Mn2Ni2GeSb [P-4m2]
functional: DFT-r2SCAN
volume of the conventional unit cell: 94.44 Å³
number of formula units Z: 1